r2SCAN+U+rVV10 shifted to the HSE06 gap run on KTiCl4 (C2/c) finished: long-wavelength refractive index = 1.66, ion-clamped dielectric constant = 2.77, real refractive index (589 nm) = 1.70, optical anisotropy Δn in the long-wavelength limit = 0.048, optical anisotropy Δn (589 nm) = 0.059, energy at which direct absorption first reaches 1 per micrometre = 2.94 eV
r2SCAN+rVV10 shifted to the HSE06 gap run on orthorhombic technetium hexafluoride finished: long-wavelength refractive index = 1.90, ion-clamped dielectric constant = 3.62, real refractive index (589 nm) = 1.73, optical anisotropy Δn in the long-wavelength limit = 0.103, optical anisotropy Δn (589 nm) = 0.244, energy at which direct absorption first reaches 1 per micrometre = 1.83 eV
r2SCAN+U shifted to the HSE06 gap run on KNaMnSi4O10 (P-1) finished: long-wavelength refractive index = 1.55, ion-clamped dielectric constant = 2.39, real refractive index (589 nm) = 1.56, optical anisotropy Δn in the long-wavelength limit = 0.008, optical anisotropy Δn (589 nm) = 0.008, Vd = 65; vs lab value: refractive index = 1.551 (at 589 nm, middle principal value)
r2SCAN+rVV10 shifted to the HSE06 gap run on sodium diselenide (Na2Se2) (P-62m) finished: long-wavelength refractive index = 2.16, ion-clamped dielectric constant = 4.66, real refractive index (589 nm) = 2.31, optical anisotropy Δn in the long-wavelength limit = 0.810, optical anisotropy Δn (589 nm) = 1.072, energy at which direct absorption first reaches 1 per micrometre = 3.58 eV
r2SCAN shifted to the HSE06 gap run on orthorhombic Cu8GeS6 finished: long-wavelength refractive index = 2.95, ion-clamped dielectric constant = 8.71, real refractive index (589 nm) = 3.36, optical anisotropy Δn in the long-wavelength limit = 0.104, optical anisotropy Δn (589 nm) = 0.137, energy at which direct absorption first reaches 1 per micrometre = 2.04 eV
r2SCAN+rVV10 shifted to the HSE06 gap run on Rb2TlTaS4 (I-4) finished: long-wavelength refractive index = 2.14, ion-clamped dielectric constant = 4.57, real refractive index (589 nm) = 2.29, optical anisotropy Δn in the long-wavelength limit = 0.132, optical anisotropy Δn (589 nm) = 0.152, energy at which direct absorption first reaches 1 per micrometre = 2.78 eV
r2SCAN+rVV10 shifted to the HSE06 gap run on K2NaAlP2 (Ibam) finished: long-wavelength refractive index = 2.38, ion-clamped dielectric constant = 5.68, real refractive index (589 nm) = 2.61, optical anisotropy Δn in the long-wavelength limit = 0.083, optical anisotropy Δn (589 nm) = 0.092, energy at which direct absorption first reaches 1 per micrometre = 2.79 eV
r2SCAN+rVV10 shifted to the HSE06 gap run on YCmCl6 (C2) finished: long-wavelength refractive index = 1.74, ion-clamped dielectric constant = 3.01, real refractive index (589 nm) = 1.76, optical anisotropy Δn in the long-wavelength limit = 0.037, optical anisotropy Δn (589 nm) = 0.040, Vd = 40